We ran CHGNet 0.3.0 (machine-learned potential) on HgZn3Te4 (Amm2) and found that its unit-cell volume is 499.9 Å³ and its number of atoms in the cell is 16.

When TaNb2C3 (Immm) is calculated with optB88-vdW, the unit-cell volume is 134.9 Å³ and the number of formula units Z is 2.

We ran vdW-DF2 on Ni₄Pt₄SrBa₃ (No. 25) and found that its unit-cell volume is 264.7 Å³ and its number of formula units Z is 1.

We ran r2SCAN+rVV10 on Al₃CsSb₂Te₂ (No. 119) and found that its unit-cell volume is 526.4 Å³ and its number of atoms in the cell is 16.